N (P21) (at a pressure of 4 GPa) was studied in r2SCAN+D3(BJ) (remark: doubtful), where its mean distance to the nearest neighbour equals 1.105 Å.